tetragonal BaPdSnSi2 (I4mm) / r2SCAN meta-GGA / volume of the unit cell: 225.2 Å³ / number of formula units Z: 2
trigonal La2Ga2ZnCd (P-3m1) / DFT (PBEsol) / cell volume V: 282.0 Å³ / number of formula units Z: 2 / volume per atom: 23.50 Å³
triclinic BeAlGaTe3Se (P1) / HSE06 hybrid DFT / unit cell volume: 190.5 Å³ / number of formula units Z: 1
tetragonal ErPaO4 (P4/mmm) / r2SCAN meta-GGA / unit cell volume (Z = 1): 75.84 Å³
tetragonal InSb (P4/nmm) / r2SCAN+rVV10 / unit cell volume (Z = 2): 115.6 Å³
BiN2F5 (Immm) / HSE06+D3 (remark: doubtful: two programs disagree under rev-vdW-DF2) / conventional cell volume (Z = 2): 294.3 Å³
trigonal Ni2Se3 (P-31c) / r2SCAN+rVV10 / volume of the conventional unit cell: 344.0 Å³ / number of atoms in the cell: 20
triclinic FeMo3S4 (P-1) / r2SCAN meta-GGA / cell volume (Z = 2): 271.5 Å³
orthorhombic Ga3AlP2Sb2 (Pmm2) / PET-OMat-S (machine-learned potential) / unit-cell volume (8 atoms): 201.8 Å³
rock-salt CaTe (Fm-3m) / DFT (PBE) / cell volume V: 261.0 Å³ / number of formula units Z: 4 / volume per atom: 32.62 Å³
orthorhombic TaNiB2 (Pnma) / r2SCAN meta-GGA / cell volume: 152.2 Å³ / number of atoms in the cell: 16 / volume per atom: 9.510 Å³
tetragonal SnSi7 (P-4m2) / GFN1-xTB (tight binding) / conventional cell volume: 184.3 Å³ / number of formula units Z: 1 / volume per atom: 23.03 Å³
HfSn3S5Te3 (P3m1) / rev-vdW-DF2 / unit-cell volume: 312.9 Å³ / number of atoms in the cell: 12
rhombohedral BiScAl2N4 (R-3m) / DFT (PBEsol) / cell volume (hexagonal axes, 24 atoms): 263.2 Å³ / volume per atom: 10.97 Å³
tetragonal Pd5AlP (P4/mmm) / r2SCAN meta-GGA / volume of the conventional unit cell: 102.6 Å³ / number of atoms in the cell: 7
triclinic Sc16O21 (P-1) / r2SCAN meta-GGA / volume of the conventional unit cell (37 atoms): 445.1 Å³
tetragonal Cs3TaS4 (I-42m) / MACE-MPA-0 (machine-learned potential) / volume of the unit cell: 696.8 Å³ / number of formula units Z: 2
gamma TiAl / DFT (PBEsol) / unit cell volume (2 atoms): 31.56 Å³
SnGe2Si2 (Imm2) / r2SCAN meta-GGA / unit cell volume: 477.6 Å³ / number of formula units Z: 4 / volume per atom: 23.88 Å³
cubic Ra2TlTaO6 (Fm-3m) / r2SCAN meta-GGA / cell volume V (Z = 4): 617.7 Å³
ZrMoN2 (R-3m) / PET-MAD-S 1.6 (machine-learned potential) / volume of the unit cell (hexagonal axes, 12 atoms): 132.7 Å³
orthorhombic NaVO2(OH)2 (Pnma) / r2SCAN meta-GGA / unit cell volume (Z = 4): 395.8 Å³
perovskite RbCaH3 / DFT (PBE) / volume of the unit cell: 93.60 Å³ / number of formula units Z: 1
cubic LiMg2Ag (Fm-3m) / r2SCAN meta-GGA / conventional cell volume: 290.7 Å³ / number of formula units Z: 4
monoclinic Cd4TeSe3 (Cm) / bond-order (force field) / unit-cell volume: 464.6 Å³ / number of formula units Z: 2 / volume per atom: 29.04 Å³
rhombohedral CuAlO2 (R-3m) / CHGNet 0.3.0 (machine-learned potential) / volume of the unit cell (hexagonal axes, Z = 3): 113.6 Å³ / volume per atom: 9.468 Å³
Zr2PtCo3Ge4 (P-4m2) / MACE-MPA-0 (machine-learned potential) / volume of the unit cell (Z = 1): 153.8 Å³
monoclinic BaScCuTe3 (P21/m) / HSE06 hybrid DFT / unit cell volume: 368.9 Å³ / number of atoms in the cell: 12
monoclinic YTaO4 (P21) / DFT (PBEsol) / conventional cell volume: 140.5 Å³ / number of atoms in the cell: 12
cubic KEuIrH6 (F-43m) / r2SCAN meta-GGA / unit cell volume: 452.9 Å³ / number of atoms in the cell: 36
cubic NaCeOsH6 (F-43m) / r2SCAN meta-GGA / cell volume V (36 atoms): 382.3 Å³ / volume per atom: 10.62 Å³
triclinic C16H17ClN2O3 (P-1) / r2SCAN+rVV10 / cell volume V (78 atoms): 707.5 Å³ / volume per atom: 9.070 Å³